Cs6InAs3 (space group P21/m) by r²SCAN+rVV10 → rms displacement of As along the a axis at 298 K 0.142 Å, √⟨u_b²⟩ of As at 298 K 0.173 Å, root-mean-square displacement of arsenic along the c axis at 298 K 0.138 Å